First-principles data

Q: What does TM give for VCo2Zn in Fm-3m?
A: The ΔH<sub>f</sub> is -0.19 eV/atom.

Task: estimate the DFT-r2SCAN result for tetragonal CoZnGe in P4<sub>2</sub>/mmc, tetragonal.
Answer: average partial charge on cobalt by Bader partitioning -0.25 e, average partial charge on zinc by Bader partitioning 0.32 e and average partial charge on germanium by Bader partitioning -0.07 e

Q: What does r2SCAN+U+rVV10 give for monoclinic K<sub>2</sub>TlCrBr<sub>6</sub> in P2<sub>1</sub>/c, monoclinic?
A: The hole effective mass at 10° from the normal to the ab plane is 2.4 m_0, the hole effective mass at 10° from the a axis is 3.2 m_0 and the effective hole mass parallel to b is 3.6 m_0.

Q: What does r2SCAN+rVV10 give for SrY5Te6 in C2/m?
A: The shear elastic modulus is 28.3 GPa, the Young's modulus of elasticity is 73.8 GPa, the ν is 0.30, the ρ is 6.00 g/cc, the incompressibility K is 62.4 GPa and the universal elastic anisotropy (A<sub>U</sub>) is 4.2.

Q: What does r2SCAN+rVV10 give for orthorhombic Ra<sub>2</sub>CeS<sub>4</sub> in Pbam, orthorhombic?
A: The electric field gradient V<sub>zz</sub> at Ra is -19.7 ×10²¹ V/m², the EFG asymmetry (Ra) is 0.22, the electric field gradient V<sub>zz</sub> at Ce is 13.7 ×10²¹ V/m² and the EFG asymmetry (Ce) is 0.69.

Task: estimate the r2SCAN+rVV10 shifted to the HSE06 gap result for monoclinic C<sub>13</sub>H<sub>14</sub>O<sub>7</sub> in C2/c, monoclinic.
Answer: direct absorption onset at α = 1 μm⁻¹ 3.45 eV, calculated energy difference ΔE (absorption onset minus band gap) 0.05 eV, direct absorption onset at α = 10 μm⁻¹ 3.48 eV, α<sub>dir</sub>(589 nm) 0.00 per μm and ideal PCE at 0.5 μm absorber thickness (direct transitions only) 1.5 %

Q: What does DFT (LDA) give for orthorhombic ZrSiSb<sub>2</sub> in Amm2, orthorhombic?
A: The mean atomic volume is 21.3 Å³/atom.

Task: estimate the r2SCAN+U result for monoclinic Na<sub>4</sub>Fe<sub>2</sub>O<sub>5</sub> in P2<sub>1</sub>/c, monoclinic.
Answer: NN Fe–O separation 1.83 Å and NN Na–O separation 2.24 Å

Task: estimate the DFT-PBEsol result for a (11-20)-oriented surface of rhombohedral Ta<sub>3</sub>WC<sub>3</sub> in R3m, rhombohedral (7.7 Å thin film).
Answer: D(E) averaged from about 0.2 eV below to about 0.2 eV above E<sub>F</sub> 0.573 states/eV per atom

Task: estimate the r2SCAN+SOC result for electron carriers in cubic Ba<sub>2</sub>RuH<sub>6</sub> in Fm-3m, cubic.
Answer: (S²σ/τ)_max at T = 300 K 28 ×10¹⁰ W/(m K² s), (S²σ/τ)_max at T = 600 K 54 ×10¹⁰ W/(m K² s) and (S²σ/τ)_max at T = 900 K 73 ×10¹⁰ W/(m K² s)

Q: What does DFT-r2SCAN give for tetragonal Ac<sub>2</sub>MgGeO<sub>6</sub> in P4/mmm, tetragonal?
A: The electric field gradient V<sub>zz</sub> at Ge is 12.2 ×10²¹ V/m², the EFG asymmetry (Ge) is 0.00, the size of the Ge NMR quadrupolar coupling C<sub>Q</sub> is 57.6 MHz and the frequency of the uppermost Ge NQR line is 9.60 MHz.

Q: What does r2SCAN+rVV10 with HSE06 band edges give for a Li interstitial defect in orthorhombic palladium(II) iodate (Pd(IO<sub>3</sub>)<sub>2</sub>) in Pbca, orthorhombic (remark: further charges may be stable)?
A: The (1+/0) CTL above the VBM is 2.11 eV and the (1+/0) CTL below the CBM is 0.74 eV.

Q: What does r2SCAN+SOC give for CaPtH2F8 in C2/m?
A: The spin-splitting energy ΔE (VB) is 0.00 meV, the valence-band spin-splitting strength α<sub>v</sub> is 0.00 eV Å, the conduction band spin-splitting energy is 0.00 meV and the spin-splitting coefficient α<sub>CB</sub> is 0.00 eV Å.

Q: What does r2SCAN+rVV10 give for hexagonal Ca<sub>6</sub>RuSb<sub>2</sub> in P-62m, hexagonal?
A: The NN Ca–Ru separation is 2.96 Å and the NN Ca–Sb separation is 3.19 Å.

Task: estimate the DFT-r2SCAN result for monoclinic La<sub>2</sub>PdZn<sub>2</sub> in C2/m, monoclinic.
Answer: elastic constant C<sub>44</sub> 19.8 GPa, elastic constant C<sub>55</sub> 12.3 GPa, elastic constant C<sub>66</sub> 12.9 GPa, elastic constant C<sub>15</sub> -0.3 GPa, elastic constant C<sub>25</sub> 6.3 GPa and elastic constant C<sub>35</sub> -2.5 GPa

Task: estimate the r2SCAN+rVV10 result for InSe(0001) [P-6m2] with a V<sub>2</sub>O<sub>5</sub>(001) overlayer.
Answer: interfacial work of separation 0.229 J/m^2 and minimum distance across the interface d<sub>min</sub> 3.02 Å

Task: estimate the PET-OMat-S (machine-learned potential) result for orthorhombic NbNi in Pmma, orthorhombic (remark: without LO-TO splitting).
Answer: highest Γ-point phonon frequency 249 1/cm

Q: What does DFT-r2SCAN give for KIF2 in P63/mmc (-1.5% biaxial strain in the (10-10) plane)?
A: The energy relative to the unstrained structure is 1.106 meV/atom and the avg. in-plane stress (+ = tension) is -0.468 GPa.

Task: estimate the DFT-r2SCAN result for tetragonal LaSc<sub>3</sub>Ag<sub>4</sub> in P4/mmm, tetragonal.
Answer: ε<sub>2</sub> at 0.5 eV excluding the intraband (Drude) term 80, ε<sub>2</sub> at 0.75 eV excluding the intraband (Drude) term 43, ε<sub>2</sub> at 1 eV excluding the intraband (Drude) term 22, ε<sub>2</sub> at 1.25 eV excluding the intraband (Drude) term 15, ε<sub>2</sub> at 1.5 eV excluding the intraband (Drude) term 13 and ε<sub>2</sub> at 2 eV excluding the intraband (Drude) term 8.4

Q: What does r2SCAN+rVV10 give for monoclinic BaSn<sub>3</sub>S<sub>4</sub> in P2<sub>1</sub>/c, monoclinic?
A: The mean atomic volume is 26.7 Å³/atom.

Q: What does r2SCAN+rVV10 shifted to the HSE06 gap give for tetragonal KLi<sub>2</sub>AgBr<sub>4</sub> in I-42m, tetragonal?
A: The long-wavelength refractive index is 1.68, the electronic contribution to the dielectric constant is 2.83, the index of refraction n for 589 nm light is 1.71, the long-wavelength birefringence is 0.028, the birefringence Δn at 589 nm is 0.032 and the Abbe number is 32.

Q: What does DFT-r2SCAN give for tetragonal LaNiAl<sub>5</sub> in P4/mmm, tetragonal?
A: The DOS(E<sub>F</sub>) is 0.37 per eV per atom.

Q: What does r2SCAN+D4 give for a (11-20)-oriented surface of trigonal Sr<sub>2</sub>CN<sub>2</sub>F<sub>2</sub> in P-3m1, trigonal (10.0 Å thin film)?
A: The conduction band minimum below the vacuum level is 0.77 eV.

Task: estimate the SCAN+rVV10 result for monoclinic ZnGa<sub>2</sub>SeS<sub>3</sub> in Cm, monoclinic (remark: doubtful: it includes the strain energy of another functional's geometry).
Answer: ΔH<sub>mix</sub> relative to ZnGa<sub>2</sub>Se<sub>4</sub> (I-42m) and ZnGa<sub>2</sub>S<sub>4</sub> (I-42m) 5.073 meV/atom

Task: estimate the r2SCAN+rVV10 result for Ba<sub>3</sub>As<sub>2</sub>O<sub>8</sub>(01-12) with a Co<sub>2</sub>FeGa(110) overlayer.
Answer: minimum distance across the interface d<sub>min</sub> 2.08 Å and interface dipole potential 2.22 eV

Q: What does r2SCAN+rVV10 with HSE06 band edges give for BiOI on GaGeTe (remark: this method failed a lab check: barrier for holes)?
A: The E<sub>v</sub>(GaGeTe) - E<sub>v</sub>(BiOI) is 1.587 eV.

Task: estimate the DFT-r2SCAN result for Pd4Cu3Al2 in P-3m1.
Answer: Cu–Cu nearest-neighbor distance 2.50 Å, NN Cu–Al separation 2.51 Å, NN Pd–Al separation 2.55 Å and NN Pd–Cu separation 2.56 Å

Task: estimate the WC result for monoclinic molybdenum diphosphide (MoP<sub>2</sub>) in C2/m, monoclinic.
Answer: mean atomic volume 14.5 Å³/atom

Task: estimate the r2SCAN+SOC result for MnB4 in Immm.
Answer: D(E) averaged from about 0.2 eV below to about 0.2 eV above E<sub>F</sub> 0.099 states/eV per atom, maximum site-projected spin moment 0.717 Bohr magnetons and largest single-atom μ<sub>orb</sub> (magnitude) 0.008 Bohr magnetons

Q: What does DFT-PBEsol give for tetragonal RhNi<sub>2</sub>Ag<sub>3</sub> in P4/mmm, tetragonal (lattice fixed to that of RhNi<sub>2</sub>Zn<sub>3</sub>) (remark: without LO-TO splitting)?
A: The highest Γ-point phonon frequency is 307 1/cm.

Task: estimate the DFT-r2SCAN result for the (110) surface of ScIrCu in Imma.
Answer: work function φ 3.88 eV

Q: What does DFT-r2SCAN give for orthorhombic Al<sub>5</sub>P<sub>3</sub>S<sub>3</sub> in Pmm2, orthorhombic?
A: The low-frequency dielectric constant is 8.3.